Simulation summary

| Crystal | Symmetry | Functional | Cell volume [Å³] | Number of formula units Z |
|---|---|---|---|---|
| Mo2 W1 | #164 | SCAN | 46.62 | 1 |